{"formula": "Ba2CuWO6", "sg": "I4/mmm", "xc": "r2SCAN meta-GGA", "largest atomic moment [μB]": 0.68, "magnetisation [T]": 0.00, "lead of parallel spins over the best other order [meV per magnetic atom]": -33}
{"formula": "neptunium diboride", "sg": "P6/mmm", "xc": "r2SCAN meta-GGA", "largest atomic moment [μB]": 2.63, "magnetisation [T]": 0.97, "size of the spin polarisation at Fermi level [%]": 31, "measured": "saturation moment per atom 0.1 μB (AlB2 type, approximate, magnetization)"}
{"formula": "Cs3CoI5", "sg": "P-43m", "xc": "DFT (PBE)", "largest atomic moment [μB]": 2.31, "magnetisation [T]": 0.07, "lead of parallel spins over the best other order [meV per magnetic atom]": 0.0}
{"formula": "Ba2CuNiN2", "sg": "P21/m", "xc": "r2SCAN meta-GGA", "largest atomic moment [μB]": 0.51, "magnetisation [T]": 0.00, "lead of parallel spins over the best other order [meV per magnetic atom]": -24}